Calculated properties

compound & symmetry & theory & result \\
\hline
Ag$_3$ZnF$_6$ & P2$_1$/c & r2SCAN & EFG tensor eigenvalue V$_{zz}$ for Zn -4.17 ×10²¹ V/m²; EFG asymmetry parameter η at the Zn site 0.08; absolute value of eQV_zz/h at the zinc nucleus 12.3 MHz; position of the highest-frequency peak in the zinc NQR spectrum 3.68 MHz \\
Sr$_2$UO$_4$ & Pbam & r²SCAN+U & EFG tensor eigenvalue V$_{zz}$ for Sr -4.72 ×10²¹ V/m²; EFG asymmetry parameter η at the Sr site 0.44; absolute value of eQV_zz/h at the strontium nucleus 34.8 MHz; position of the highest-frequency peak in the strontium NQR spectrum 5.71 MHz \\
TiNb2Pt & Ama2 & r2SCAN & EFG tensor eigenvalue V$_{zz}$ for Ti 1.14 ×10²¹ V/m²; EFG asymmetry parameter η at the Ti site 0.14; absolute value of eQV_zz/h at the titanium nucleus 6.79 MHz; position of the highest-frequency peak in the titanium NQR spectrum 1.45 MHz \\
TiW4Cr & C2/m & r2SCAN & EFG tensor eigenvalue V$_{zz}$ for Ti -0.27 ×10²¹ V/m²; EFG asymmetry parameter η at the Ti site 0.23; absolute value of eQV_zz/h at the titanium nucleus 1.60 MHz; position of the highest-frequency peak in the titanium NQR spectrum 0.340 MHz; EFG tensor eigenvalue V$_{zz}$ for Cr -0.25 ×10²¹ V/m²; EFG asymmetry parameter η at the Cr site 0.78 \\
Ni$_2$Au & Fd$\bar{3}$m & r2SCAN & EFG tensor eigenvalue V$_{zz}$ for Ni 2.17 ×10²¹ V/m²; EFG asymmetry parameter η at the Ni site 0.00; absolute value of eQV_zz/h at the nickel nucleus 8.50 MHz; position of the highest-frequency peak in the nickel NQR spectrum 4.25 MHz; EFG tensor eigenvalue V$_{zz}$ for Au 0.00 ×10²¹ V/m² \\
Bi$_{2}$AlRb$_{3}$ & Ibam & r²SCAN+rVV10 & EFG tensor eigenvalue V$_{zz}$ for Al -0.134 ×10²¹ V/m²; EFG asymmetry parameter η at the Al site 0.66; absolute value of eQV_zz/h at the aluminum nucleus 0.477 MHz; position of the highest-frequency peak in the aluminum NQR spectrum 0.133 MHz; EFG tensor eigenvalue V$_{zz}$ for Bi -42.6 ×10²¹ V/m²; EFG asymmetry parameter η at the Bi site 0.23 \\
Sr3Rh4Bi4 & I-43m & r²SCAN+rVV10 & EFG tensor eigenvalue V$_{zz}$ for Bi -34.2 ×10²¹ V/m²; EFG asymmetry parameter η at the Bi site 0.00; absolute value of eQV_zz/h at the bismuth nucleus 349 MHz; position of the highest-frequency peak in the bismuth NQR spectrum 58.1 MHz \\
Ba2Ag7Zn & P-4m2 & r2SCAN & EFG tensor eigenvalue V$_{zz}$ for Ba -0.32 ×10²¹ V/m²; EFG asymmetry parameter η at the Ba site 0.14; absolute value of eQV_zz/h at the barium nucleus 1.85 MHz; position of the highest-frequency peak in the barium NQR spectrum 0.927 MHz; EFG tensor eigenvalue V$_{zz}$ for Zn 3.11 ×10²¹ V/m²; EFG asymmetry parameter η at the Zn site 0.00 \\
KBeScSe$_3$ & Cmcm & r2SCAN & EFG tensor eigenvalue V$_{zz}$ for K -0.79 ×10²¹ V/m²; EFG asymmetry parameter η at the K site 0.50; absolute value of eQV_zz/h at the potassium nucleus 1.15 MHz; position of the highest-frequency peak in the potassium NQR spectrum 0.597 MHz; EFG tensor eigenvalue V$_{zz}$ for Be -0.27 ×10²¹ V/m²; EFG asymmetry parameter η at the Be site 0.63 \\
SrLaSi2 & Cmcm & r2SCAN & EFG tensor eigenvalue V$_{zz}$ for Si 2.72 ×10²¹ V/m²; EFG asymmetry parameter η at the Si site 0.96 \\
Ba$_6$RhAu$_2$ & Pnnm & r2SCAN & EFG tensor eigenvalue V$_{zz}$ for Rh 0.72 ×10²¹ V/m² \\
HfTiNb3 & Cmcm & r2SCAN & EFG tensor eigenvalue V$_{zz}$ for Hf 2.85 ×10²¹ V/m²; EFG asymmetry parameter η at the Hf site 0.34; absolute value of eQV_zz/h at the hafnium nucleus 233 MHz; position of the highest-frequency peak in the hafnium NQR spectrum 49.2 MHz; EFG tensor eigenvalue V$_{zz}$ for Ti 0.44 ×10²¹ V/m²; EFG asymmetry parameter η at the Ti site 0.05 \\
RbSrGaF$_6$ & P312 & r2SCAN & EFG tensor eigenvalue V$_{zz}$ for Rb -1.63 ×10²¹ V/m²; EFG asymmetry parameter η at the Rb site 0.00; absolute value of eQV_zz/h at the rubidium nucleus 5.26 MHz; position of the highest-frequency peak in the rubidium NQR spectrum 2.63 MHz; EFG tensor eigenvalue V$_{zz}$ for Sr 9.55 ×10²¹ V/m²; EFG asymmetry parameter η at the Sr site 0.00 \\
BaZr$_4$(AsO$_4$)$_6$ & R$\bar{3}$ & r2SCAN & EFG tensor eigenvalue V$_{zz}$ for Ba -23.2 ×10²¹ V/m²; EFG asymmetry parameter η at the Ba site 0.00; absolute value of eQV_zz/h at the barium nucleus 132 MHz; position of the highest-frequency peak in the barium NQR spectrum 66.1 MHz; EFG tensor eigenvalue V$_{zz}$ for As 1.72 ×10²¹ V/m²; EFG asymmetry parameter η at the As site 0.53 \\
Li3Sr2C6O6N6F & P63/m & r2SCAN & EFG tensor eigenvalue V$_{zz}$ for F 0.71 ×10²¹ V/m²; EFG asymmetry parameter η at the F site 0.00 \\
NaAgRhF$_6$ & P4$_2$nm & r2SCAN & EFG tensor eigenvalue V$_{zz}$ for Rh -10.7 ×10²¹ V/m²; EFG asymmetry parameter η at the Rh site 0.85 \\
CaZr4Zn5 & P4/mmm & r2SCAN & EFG tensor eigenvalue V$_{zz}$ for Ca -2.65 ×10²¹ V/m²; EFG asymmetry parameter η at the Ca site 0.00; absolute value of eQV_zz/h at the calcium nucleus 2.61 MHz; position of the highest-frequency peak in the calcium NQR spectrum 0.560 MHz \\
La3Mg2In & P4/mmm & r2SCAN & EFG tensor eigenvalue V$_{zz}$ for Mg 0.33 ×10²¹ V/m²; EFG asymmetry parameter η at the Mg site 0.00; absolute value of eQV_zz/h at the magnesium nucleus 1.59 MHz; position of the highest-frequency peak in the magnesium NQR spectrum 0.476 MHz; EFG tensor eigenvalue V$_{zz}$ for In -8.11 ×10²¹ V/m²; EFG asymmetry parameter η at the In site 0.00 \\
Hf$_4$Co$_2$IrCu & R$\bar{3}$m & r2SCAN & EFG tensor eigenvalue V$_{zz}$ for Co 0.08 ×10²¹ V/m²; EFG asymmetry parameter η at the Co site 0.00; absolute value of eQV_zz/h at the cobalt nucleus 0.808 MHz; position of the highest-frequency peak in the cobalt NQR spectrum 0.173 MHz; EFG tensor eigenvalue V$_{zz}$ for Cu -0.20 ×10²¹ V/m²; EFG asymmetry parameter η at the Cu site 0.00 \\
molybdenum diarsenide & C2/m & r2SCAN & EFG tensor eigenvalue V$_{zz}$ for Mo 5.57 ×10²¹ V/m²; EFG asymmetry parameter η at the Mo site 0.81; absolute value of eQV_zz/h at the molybdenum nucleus 2.96 MHz; position of the highest-frequency peak in the molybdenum NQR spectrum 0.808 MHz \\
Ni$_3$As & Cmcm & r2SCAN & EFG tensor eigenvalue V$_{zz}$ for As -7.95 ×10²¹ V/m²; EFG asymmetry parameter η at the As site 0.01; absolute value of eQV_zz/h at the arsenic nucleus 59.8 MHz; position of the highest-frequency peak in the arsenic NQR spectrum 29.9 MHz \\
SnGeSe4 & P-42c & r²SCAN+rVV10 & EFG tensor eigenvalue V$_{zz}$ for Sn 3.85 ×10²¹ V/m²; EFG asymmetry parameter η at the Sn site 0.00; EFG tensor eigenvalue V$_{zz}$ for Ge 1.29 ×10²¹ V/m²; EFG asymmetry parameter η at the Ge site 0.39; absolute value of eQV_zz/h at the germanium nucleus 6.11 MHz; position of the highest-frequency peak in the germanium NQR spectrum 1.01 MHz \\
scandium arsenide & P6$_3$/mmc & r2SCAN & EFG tensor eigenvalue V$_{zz}$ for Sc -2.24 ×10²¹ V/m²; EFG asymmetry parameter η at the Sc site 0.00; absolute value of eQV_zz/h at the scandium nucleus 11.9 MHz; position of the highest-frequency peak in the scandium NQR spectrum 2.55 MHz; EFG tensor eigenvalue V$_{zz}$ for As 0.51 ×10²¹ V/m²; EFG asymmetry parameter η at the As site 0.00 \\
SrCu$_2$In$_2$ & C2/m & r2SCAN & EFG tensor eigenvalue V$_{zz}$ for Sr -5.15 ×10²¹ V/m²; EFG asymmetry parameter η at the Sr site 0.89; absolute value of eQV_zz/h at the strontium nucleus 38.0 MHz; position of the highest-frequency peak in the strontium NQR spectrum 5.91 MHz; EFG tensor eigenvalue V$_{zz}$ for Cu 5.01 ×10²¹ V/m²; EFG asymmetry parameter η at the Cu site 0.17 \\
AgFeLa$_{2}$N & P4/mmm & r2SCAN & EFG tensor eigenvalue V$_{zz}$ for La -21.5 ×10²¹ V/m²; EFG asymmetry parameter η at the La site 0.20; absolute value of eQV_zz/h at the lanthanum nucleus 107 MHz; position of the highest-frequency peak in the lanthanum NQR spectrum 22.8 MHz; EFG tensor eigenvalue V$_{zz}$ for Fe -6.94 ×10²¹ V/m²; EFG asymmetry parameter η at the Fe site 0.00 \\
Sc$_4$AgInGa$_2$ & R$\bar{3}$m & r2SCAN & EFG tensor eigenvalue V$_{zz}$ for Ag 0.97 ×10²¹ V/m²; EFG asymmetry parameter η at the Ag site 0.00; EFG tensor eigenvalue V$_{zz}$ for In -0.78 ×10²¹ V/m²; EFG asymmetry parameter η at the In site 0.00; absolute value of eQV_zz/h at the indium nucleus 14.5 MHz; position of the highest-frequency peak in the indium NQR spectrum 2.42 MHz \\
AgSc(CO$_3$)$_2$ & C2/c & r2SCAN & EFG tensor eigenvalue V$_{zz}$ for Ag -14.3 ×10²¹ V/m²; EFG asymmetry parameter η at the Ag site 0.49; EFG tensor eigenvalue V$_{zz}$ for Sc 1.79 ×10²¹ V/m²; EFG asymmetry parameter η at the Sc site 0.51; absolute value of eQV_zz/h at the scandium nucleus 9.53 MHz; position of the highest-frequency peak in the scandium NQR spectrum 1.99 MHz \\
NbAlB & Cmcm & r2SCAN & EFG tensor eigenvalue V$_{zz}$ for Nb -5.05 ×10²¹ V/m²; EFG asymmetry parameter η at the Nb site 0.60; absolute value of eQV_zz/h at the niobium nucleus 39.1 MHz; position of the highest-frequency peak in the niobium NQR spectrum 6.32 MHz; EFG tensor eigenvalue V$_{zz}$ for Al -1.05 ×10²¹ V/m²; EFG asymmetry parameter η at the Al site 0.38 \\
Pd$_8$BiSe$_2$ & P$\bar{1}$ & r2SCAN & EFG tensor eigenvalue V$_{zz}$ for Bi -39.5 ×10²¹ V/m²; EFG asymmetry parameter η at the Bi site 0.23; absolute value of eQV_zz/h at the bismuth nucleus 403 MHz; position of the highest-frequency peak in the bismuth NQR spectrum 66.9 MHz; EFG tensor eigenvalue V$_{zz}$ for Se -3.82 ×10²¹ V/m²; EFG asymmetry parameter η at the Se site 0.75 \\
CdThBr$_6$ & R$\bar{3}$ & r²SCAN+rVV10 & EFG tensor eigenvalue V$_{zz}$ for Cd -0.083 ×10²¹ V/m²; EFG asymmetry parameter η at the Cd site 0.00; EFG tensor eigenvalue V$_{zz}$ for Th -3.12 ×10²¹ V/m²; EFG asymmetry parameter η at the Th site 0.00; absolute value of eQV_zz/h at the thorium nucleus 234 MHz; position of the highest-frequency peak in the thorium NQR spectrum 70.3 MHz \\
La$_4$CuZn$_3$ & P4/mmm & r2SCAN & EFG tensor eigenvalue V$_{zz}$ for Cu -0.40 ×10²¹ V/m²; EFG asymmetry parameter η at the Cu site 0.00; absolute value of eQV_zz/h at the copper nucleus 2.14 MHz; position of the highest-frequency peak in the copper NQR spectrum 1.07 MHz \\
BaRu$_2$Si$_2$ & Fddd & r2SCAN & EFG tensor eigenvalue V$_{zz}$ for Ba 11.4 ×10²¹ V/m²; EFG asymmetry parameter η at the Ba site 0.68; absolute value of eQV_zz/h at the barium nucleus 65.0 MHz; position of the highest-frequency peak in the barium NQR spectrum 34.9 MHz; EFG tensor eigenvalue V$_{zz}$ for Ru 7.07 ×10²¹ V/m²; EFG asymmetry parameter η at the Ru site 0.51 \\